{"compound": "V5IrGa2", "space_group": "I4/mmm", "method": "DFT-PBEsol", "conventional cell volume (Z = 2) [Å³]": 213.5}